DFT results

Formula; Space group; System; Theory; Remark; Formation energy with Fermi level in mid gap [eV]
Al2CS; P-4m2; B on C's site, in the growth that favours it most; r2SCAN with HSE06 band edges; further charges may be stable; 1.78
orthorhombic Hf2MgO5; Cmcm; O-site vacancy (V_O), 8f site at (0, 0.05, 0.11), most favorable growth conditions for the defect; r2SCAN with HSE06 band edges; further charges may be stable; -0.15
orthorhombic MgSiAsP; I2_12_12_1; As-site vacancy (V_As), growth conditions giving the lowest defect formation energy; r2SCAN with HSE06 band edges; -; 2.79
indium arsenide; -; Zn at the In position (Zn_In), growth conditions giving the lowest defect formation energy; r2SCAN+rVV10 with HSE06 band edges; -; 0.36
delafossite CuInO2; -; Nd-on-In substitution, growth conditions giving the lowest defect formation energy; r2SCAN with HSE06 band edges; -; 0.79
LaAgOS; P4/nmm; S on O's site, in the growth that favours it most; r2SCAN with HSE06 band edges; "further charges may be stable; The perfect crystal gains by a distortion that a defect or a carrier set off in another calculation, so it is probably unstable at 0 K, and these numbers are for the undistorted form"; 2.07
SnGeO4; I41md; Sn on Ge's site, in the growth that favours it most; r2SCAN with HSE06 band edges; -; 0.05
wadeite (ZrK2Si3O9); -; Al at the Si position (Al_Si), growth conditions giving the lowest defect formation energy; r2SCAN with HSE06 band edges; further charges may be stable; 0.35